Q: What does r²SCAN+rVV10 give for Ta(110) on CaO(110) (rock salt structure)?
A: The spacing is 2.35 Å.